Simulation summary

According to r²SCAN+U, triclinic Cr2Cu5O10 [P-1, triclinic] has an E_hull of 67 meV atom⁻¹, a DOS at the Fermi level of 0.14 per eV per atom, a γ_band of 5.4 mJ/(mol K²) and a mass per unit volume of 4.76 g/cm3.

At the r2SCAN level, ZrSbH [P-6m2] shows an E_hull of 0.0 meV atom⁻¹, a cohesive energy E_c of 4.27 eV/atom, a DOS at the Fermi level of 0.003 per eV per atom, a γ_band of 0.024 mJ/(mol K²), a mass per unit volume of 7.22 g/cm3 and a formation energy with SOC of -0.747 eV/atom.

According to r²SCAN+rVV10, cubic BiFeLa3 [Pm-3m, cubic] has an E_hull of 138 meV atom⁻¹, a cohesive energy E_c of 4.45 eV/atom, a DOS at the Fermi level of 0.72 per eV per atom, a γ_band of 8.50 mJ/(mol K²), a mass per unit volume of 7.91 g/cm3 and a formation energy with SOC of -0.403 eV/atom.

At the r2SCAN level, hexagonal SnBa3 [P6_3/m, hexagonal] shows an E_hull of 60 meV atom⁻¹, a cohesive energy E_c of 2.86 eV/atom, a DOS at the Fermi level of 0.57 per eV per atom, a γ_band of 5.36 mJ/(mol K²), a mass per unit volume of 4.79 g/cm3 and a formation energy with SOC of -0.518 eV/atom.

At the r2SCAN level, cubic InAu2Tb [Fm-3m, cubic] (remark: 4f levels left out) shows an E_hull of 0.0 meV atom⁻¹, a DOS at the Fermi level of 0.38 per eV per atom, a γ_band of 3.52 mJ/(mol K²), a mass per unit volume of 13.19 g/cm3 and a formation energy with SOC of -0.793 eV/atom.

At the r2SCAN level, rhombohedral Pt6Co7 [R-3m, rhombohedral] shows an E_hull of 39 meV atom⁻¹, a cohesive energy E_c of 5.26 eV/atom, a DOS at the Fermi level of 0.74 per eV per atom, a γ_band of 22.6 mJ/(mol K²), a mass per unit volume of 15.48 g/cm3 and a formation energy with SOC of -0.081 eV/atom.

At the r2SCAN level, hexagonal ZnPd3Sr2 [P6_3/mmc, hexagonal] shows an E_hull of 31 meV atom⁻¹, a cohesive energy E_c of 3.51 eV/atom, a DOS at the Fermi level of 0.39 per eV per atom, a γ_band of 5.46 mJ/(mol K²) and a mass per unit volume of 7.58 g/cm3.

At the r2SCAN level, tetragonal Sn3InPd4La2 [P-4m2, tetragonal] shows an E_hull of 0.0 meV atom⁻¹, a cohesive energy E_c of 4.50 eV/atom, a DOS at the Fermi level of 0.57 per eV per atom, a γ_band of 13.4 mJ/(mol K²), a mass per unit volume of 8.58 g/cm3 and a formation energy with SOC of -0.855 eV/atom.

According to r2SCAN, orthorhombic Pt4PdW [Pmmm, orthorhombic] has an E_hull of 26 meV atom⁻¹, a cohesive energy E_c of 6.01 eV/atom, a DOS at the Fermi level of 0.72 per eV per atom, a γ_band of 10.14 mJ/(mol K²), a mass per unit volume of 19.49 g/cm3 and a formation energy with SOC of -0.195 eV/atom.

According to r²SCAN+rVV10, CuGa2Te4 [P-42m] has an E_hull of 42 meV atom⁻¹, a cohesive energy E_c of 3.17 eV/atom, a DOS at the Fermi level of 0.50 per eV per atom, a γ_band of 8.26 mJ/(mol K²), a mass per unit volume of 5.86 g/cm3 and a formation energy with SOC of -0.281 eV/atom.

At the r²SCAN+U level, Ba2NiO4 [I4/mmm] shows an E_hull of 64 meV atom⁻¹, a DOS at the Fermi level of 0.48 per eV per atom, a γ_band of 7.91 mJ/(mol K²) and a mass per unit volume of 6.38 g/cm3.

According to r2SCAN, tetragonal GaPd8 [I4/mmm, tetragonal] has an E_hull of 12 meV atom⁻¹, a cohesive energy E_c of 4.18 eV/atom, a DOS at the Fermi level of 1.18 per eV per atom, a γ_band of 25.11 mJ/(mol K²) and a mass per unit volume of 11.51 g/cm3.